DFT results

[PET-MAD-S 1.6+D3(BJ) (machine-learned potential)] CaIn2TeS3 (C2): unit-cell volume = 376.3 Å³, number of formula units Z = 2
[r²SCAN+rVV10] SrRu₂GeAs (I4mm, No. 107): unit cell volume = 189.2 Å³, number of formula units Z = 2
[PBEsol] HgBe₂P₂ (P-3m1, No. 164): unit cell volume = 75.52 Å³, number of formula units Z = 1
[PBEsol] La₆IrNi (P-1, No. 2): unit-cell volume (Z = 1) = 262.0 Å³
[r²SCAN+rVV10] HgZnGe2As4 (I-4): volume of the unit cell (16 atoms) = 377.8 Å³
[HSE06] Cs₂PbSn₂Te₄ (C2/m, No. 12): unit cell volume (18 atoms) = 736.2 Å³
[PBEsol] RuNi₃Ge₂ (Pmc2₁, No. 26): volume of the conventional unit cell = 145.6 Å³, number of formula units Z = 2
[revPBE] TaNbSe₅ (I4mm, No. 107): volume of the conventional unit cell (14 atoms) = 574.8 Å³, volume per atom = 41.06 Å³
[HSE06] BeAl₂SiN₄ (I-4, No. 82): unit-cell volume (16 atoms) = 149.0 Å³, volume per atom = 9.310 Å³
[PBEsol] RhPS (P2₁3, No. 198): volume of the conventional unit cell (12 atoms) = 177.0 Å³
[MACE-MPA-0 (machine-learned potential)] YTi₂Co₂ (I4/mmm, No. 139): volume of the unit cell (10 atoms) = 172.0 Å³
[LDA] BaAl₂ZrO₆ (R32, No. 155): conventional cell volume (hexagonal axes, Z = 3) = 313.0 Å³
[r²SCAN] La₂HgTiO₆ (P2₁/c, No. 14): conventional cell volume (Z = 2) = 276.6 Å³
[PBEsol] WPt₂Co (Cmcm, No. 63): unit-cell volume = 221.6 Å³, number of atoms in the cell = 16, volume per atom = 13.85 Å³
[SOGGA11] InAl7N5AsP2 (Pm): cell volume = 230.4 Å³, number of formula units Z = 1, volume per atom = 14.40 Å³
[PW91] CsVMo₂O₈ (P-3m1, No. 164): conventional cell volume = 235.7 Å³, number of formula units Z = 1
[HSE06] MgCdZn₃O₅ (Pna2₁, No. 33): conventional cell volume = 506.8 Å³, number of formula units Z = 4
[r²SCAN] Pt₂PdB (Cmcm, No. 63): unit cell volume (16 atoms) = 213.9 Å³
[rVV10] SnZrO₃ (R-3, No. 148): cell volume (hexagonal axes) = 525.5 Å³, number of atoms in the cell = 30
[PET-MAD-S 1.6 (machine-learned potential)] WSi₃C₄ (P3m1, No. 156): unit-cell volume (8 atoms) = 87.03 Å³
[HSE06+D3] Li2Be2Se3 (R-3m): unit cell volume (hexagonal axes, Z = 3) = 351.8 Å³
[HSE06] AuLi (I4₁/amd, No. 141): unit cell volume (8 atoms) = 124.8 Å³
[HSE06] PdRhO₂ (R-3m, No. 166): unit cell volume (hexagonal axes) = 142.7 Å³, number of formula units Z = 3
[PBEsol] BaMg2P2 (P-3m1): unit cell volume (Z = 1) = 122.9 Å³, volume per atom = 24.59 Å³